Crystal	Symmetry	Method	Hydrogenic donor ionization energy E<sub>D</sub> [meV]	a<sub>B</sub>* of a hydrogen-like donor [Å]	Static permittivity ε<sub>s</sub> in the screened Coulomb potential of a point charge
InGeSe	R-3m	r2SCAN+rVV10	6.2	101.6	11.4
Zn<sub>4</sub>In<sub>8</sub>Se<sub>15</sub>S	P3m1, #156	r²SCAN	8.5	64.0	13.2
ZnGa<sub>2</sub>SnP<sub>4</sub> (zinc gallium tin phosphide)	I-42m, #121	r²SCAN	51.0	11.6	12.1